Calculated properties

At the PET-MAD-S 1.6 (machine-learned potential) level, iridium diselenide (C2/m, no. 12) shows a volume of the conventional unit cell of 353.1 Å³ and a number of atoms in the cell of 18.
According to r²SCAN, sodium trititanate (P21/m, no. 11) has a unit cell volume of 289.4 Å³ and a number of formula units Z of 2.